Computed values

| Compound | Space group | Theory | Result |
|---|---|---|---|
| Cs$_2$S$_3$Sn | C2/m | r2SCAN+rVV10 | elastic constant (C11) 28.0 GPa; elastic constant (C12) 5.6 GPa; elastic constant (C13) 14.3 GPa; elastic constant (C22) 36.9 GPa; elastic constant (C23) 7.3 GPa; elastic constant (C33) 40.7 GPa |
| BiF$_3$ | Pnma | r²SCAN | elastic constant (C11) 147 GPa; elastic constant (C12) 31.8 GPa; elastic constant (C13) 19.4 GPa; elastic constant (C22) 166 GPa; elastic constant (C23) 45.5 GPa; elastic constant (C33) 107 GPa |
| AlGa$_3$Ti$_2$ | Cmmm | r²SCAN | elastic constant (C44) 85.2 GPa; elastic constant (C55) 91.1 GPa; elastic constant (C66) 72.7 GPa |
| CuIrZr$_4$ | Cmmm | r²SCAN | elastic constant (C44) 66.8 GPa; elastic constant (C55) 63.0 GPa; elastic constant (C66) 73.1 GPa |
| RuTa$_2$Zr | Immm | r²SCAN | elastic constant (C11) 341 GPa; elastic constant (C12) 154 GPa; elastic constant (C13) 105 GPa; elastic constant (C22) 340 GPa; elastic constant (C23) 133 GPa; elastic constant (C33) 308 GPa |
| MnAl12 | Im-3 | r²SCAN | elastic constant (C11) 166 GPa; elastic constant (C12) 39.7 GPa; elastic constant (C44) 66.4 GPa |
| BaBiLaNiO$_6$ | P1 | r2SCAN+U | elastic constant (C44) 67.1 GPa; elastic constant (C55) 66.4 GPa; elastic constant (C66) 52.8 GPa; elastic constant (C14) 1.0 GPa; elastic constant (C15) -7.4 GPa; elastic constant (C16) 4.7 GPa |
| C$_2$OS$_3$Sc$_6$ | C2/m | r²SCAN | elastic constant (C44) 104 GPa; elastic constant (C55) 104 GPa; elastic constant (C66) 92.0 GPa; elastic constant (C15) -9.2 GPa; elastic constant (C25) 9.8 GPa; elastic constant (C35) 0.3 GPa |
| half-Heusler HfRhSb | F-43m | r²SCAN | elastic constant (C11) 242 GPa; elastic constant (C12) 112 GPa; elastic constant (C44) 75.2 GPa |
| Mg$_6$Pd$_5$Rh | Cmmm | r²SCAN | elastic constant (C44) 67.0 GPa; elastic constant (C55) 66.0 GPa; elastic constant (C66) 16.7 GPa |
| Bi2OS2 | Ibam | r2SCAN+rVV10 | elastic constant (C11) 103 GPa; elastic constant (C12) 25.4 GPa; elastic constant (C13) 44.8 GPa; elastic constant (C22) 86.6 GPa; elastic constant (C23) 3.2 GPa; elastic constant (C33) 139 GPa |
| Co5Ni6Pt | Cmmm | r²SCAN | elastic constant (C11) 279 GPa; elastic constant (C12) 231 GPa; elastic constant (C13) 164 GPa; elastic constant (C22) 285 GPa; elastic constant (C23) 159 GPa; elastic constant (C33) 332 GPa |
| Ti2CrNiRh2Al2 | P-4m2 | r²SCAN | elastic constant (C11) 309 GPa; elastic constant (C12) 73.6 GPa; elastic constant (C13) 143 GPa; elastic constant (C33) 224 GPa; elastic constant (C44) 119 GPa; elastic constant (C66) 47.5 GPa |
| CuAu-ordered AlCuSe$_2$ | P$\bar{4}$m2 | r2SCAN+rVV10 and r2SCAN | elastic constant (C11) 118 GPa; elastic constant (C12) 15.7 GPa; elastic constant (C13) 14.8 GPa; elastic constant (C33) 25.4 GPa; elastic constant (C44) 13.5 GPa; elastic constant (C66) 10.9 GPa |
| Al$_3$NbPt$_{12}$ | P4/mmm | r²SCAN | elastic constant (C11) 354 GPa; elastic constant (C12) 199 GPa; elastic constant (C13) 198 GPa; elastic constant (C33) 350 GPa; elastic constant (C44) 116 GPa; elastic constant (C66) 117 GPa |
| B$_4$ScW$_3$ | Pmm2 | r²SCAN | elastic constant (C44) 233 GPa; elastic constant (C55) 219 GPa; elastic constant (C66) 250 GPa |
| CaO$_9$Zr$_4$ | C2/m | r²SCAN | elastic constant (C44) 59.5 GPa; elastic constant (C55) 87.9 GPa; elastic constant (C66) 72.6 GPa; elastic constant (C15) -29.4 GPa; elastic constant (C25) -27.4 GPa; elastic constant (C35) 3.2 GPa |
| Sn3PS4F3 | R3 | r²SCAN | elastic constant (C15) 0.2 GPa |
| H$_6$LaO$_6$P$_3$ | P$\bar{1}$ | r²SCAN | elastic constant (C45) -2.5 GPa; elastic constant (C46) -2.5 GPa; elastic constant (C56) 1.2 GPa |
| Ca2HfZrN4 | P2/m | r²SCAN | elastic constant (C46) 2.7 GPa |
| AgCa$_2$In$_3$ | Pmm2 | r²SCAN | elastic constant (C44) 39.0 GPa; elastic constant (C55) 24.9 GPa; elastic constant (C66) 27.0 GPa |
| Hf$_3$N$_2$O$_3$ | Cm | r²SCAN | elastic constant (C46) -0.4 GPa |
| Sc2MnGaC | P4/mmm | r²SCAN | elastic constant (C11) 256 GPa; elastic constant (C12) 24.9 GPa; elastic constant (C13) 47.6 GPa; elastic constant (C33) 232 GPa; elastic constant (C44) 86.3 GPa; elastic constant (C66) 60.1 GPa |
| CoFeNi$_2$ | P4/mmm | r²SCAN | elastic constant (C11) 255 GPa; elastic constant (C12) 214 GPa; elastic constant (C13) 157 GPa; elastic constant (C33) 323 GPa; elastic constant (C44) 138 GPa; elastic constant (C66) 190 GPa |
| Cu$_2$Si$_2$Th | I4/mmm | r²SCAN | elastic constant (C11) 244 GPa; elastic constant (C12) 71.1 GPa; elastic constant (C13) 99.1 GPa; elastic constant (C33) 211 GPa; elastic constant (C44) 91.4 GPa; elastic constant (C66) 76.1 GPa |
| Sc5As2Se2 | Cmce | r²SCAN | elastic constant (C44) 53.3 GPa; elastic constant (C55) 44.8 GPa; elastic constant (C66) 19.4 GPa |
| NbPt$_2$Sn$_2$Y | Pmn2$_1$ | r²SCAN | elastic constant (C11) 222 GPa; elastic constant (C12) 85.2 GPa; elastic constant (C13) 95.6 GPa; elastic constant (C22) 206 GPa; elastic constant (C23) 90.2 GPa; elastic constant (C33) 208 GPa |
| MnSe$_3$U | Cmcm | r²SCAN | elastic constant (C44) 31.1 GPa; elastic constant (C55) 37.4 GPa; elastic constant (C66) 31.1 GPa |
| Sr2InHfO6 | P21/c | r²SCAN | elastic constant (C44) 59.9 GPa; elastic constant (C55) 53.1 GPa; elastic constant (C66) 68.5 GPa; elastic constant (C15) 0.7 GPa; elastic constant (C25) -3.3 GPa; elastic constant (C35) 2.3 GPa |
| Ni7AlP2 | I4/mmm | r²SCAN | elastic constant (C11) 307 GPa; elastic constant (C12) 148 GPa; elastic constant (C13) 155 GPa; elastic constant (C33) 301 GPa; elastic constant (C44) 108 GPa; elastic constant (C66) 83.2 GPa |
| CrMgS$_4$Y | Imma | r²SCAN | elastic constant (C11) 116 GPa; elastic constant (C12) 38.6 GPa; elastic constant (C13) 55.3 GPa; elastic constant (C22) 120 GPa; elastic constant (C23) 60.7 GPa; elastic constant (C33) 99.9 GPa |
| AuBrF6 | P21 | r2SCAN+rVV10 | elastic constant (C44) 9.7 GPa; elastic constant (C55) 7.6 GPa; elastic constant (C66) 4.7 GPa; elastic constant (C15) 4.3 GPa; elastic constant (C25) 2.7 GPa; elastic constant (C35) -2.8 GPa |